Calculated properties

At the r2SCAN+rVV10 level, MnSb₄Se₇ [C2/m, #12] shows a hole effective mass along b of 0.58 m0, a hole effective mass at 5 degrees from the direction perpendicular to the ab plane of 0.73 m0 and a hole effective mass at 5° from the a axis of 1.2 m0.
At the r2SCAN+rVV10 level, C₁₂H₁₆OSi [P2₁, #4] shows a hole effective mass along a of 5.8 m0 and a hole effective mass along b of 19 m0.
At the r²SCAN level, KZn4SbO7 [P63mc] shows an ab-plane hole mass of 2.5 m0 and a hole effective mass along c of 13 m0.
According to r²SCAN, Ca2VO3(AsO4) [Cm] has a hole effective mass along b of 2.8 m0, a hole mass 5° off the c-axis of 3.4 m0 and a hole effective mass at 5° from the a* axis of 10 m0.
At the r²SCAN level, Y₃PO₃ [C2/m, #12] shows a hole effective mass along b of 0.16 m0, a hole effective mass at 6° from the a axis of 4.4 m0 and a hole effective mass at 6 degrees from the direction perpendicular to the ab plane of 11 m0.
At the r2SCAN+rVV10 level, C16H14CaO8 [C2/c] shows a hole effective mass along b of 7.5 m0, a mh* at 17° from [101] of 21 m0 and a mh* at 27° from [101̄] of 23 m0.
According to r²SCAN, KTl2Zn2F7 [I4/mmm] has an ab-plane hole mass of 1.3 m0 and a hole effective mass along c of 41 m0.
According to r²SCAN, Ni(dca)2 (NiC₄N₆) [P4₂/mnm, #136] has an ab-plane hole mass of 4.7 m0 and a hole effective mass along c of 1.6 m0.
At the r2SCAN+rVV10 level, CsMgScSe₃ [P2₁/m, #11] shows a hole effective mass at 4° from the a* axis of 0.61 m0, a hole effective mass along b of 1.4 m0 and a hole mass 4° off the c-axis of 2.5 m0.
At the r²SCAN level, Cs2RbScF6 [I4/m] shows an ab-plane hole mass of 26 m0 and a hole effective mass along c of 38 m0.
At the r2SCAN+U level, MnCr2TaO8 [Cmmm] shows a hole effective mass along c of 1.8 m0, a hole effective mass along a of 4.3 m0 and a hole effective mass along b of 4.8 m0.
At the r2SCAN+rVV10 level, CsK2ScCl6 [R3] shows an ab-plane hole mass of 21 m0 and a hole effective mass along c of 19 m0.